Calculated properties

orthorhombic Cu₅Ga₂Y (space group Immm) by r2SCAN meta-GGA -> interband ε_2 at 3 eV 7.5, interband ε_2 at 5 eV 7.5
triclinic InPS₃Se (space group P1) by r2SCAN meta-GGA (remark: signs depend on the cell's orientation) -> second-harmonic generation coefficient d31 -26.7 pm/V, second-harmonic generation coefficient d14 -26.3 pm/V, second-harmonic generation coefficient d32 25.2 pm/V, second-harmonic generation coefficient d23 -8.21 pm/V, second-harmonic generation coefficient d11 -6.78 pm/V, second-harmonic generation coefficient d22 -4.82 pm/V